At the r2SCAN+rVV10 level, NdSe2 [P21/c] (at 600 K) shows a frequency below which heat is carried in 100 nm grains (50%) of 54 cm-1 and a frequency below which heat is carried in 100 nm grains (90%) of 125 cm-1.